Computed values

1. HgMgS2 (R3m): PBEsol electron effective mass 0.10 m_e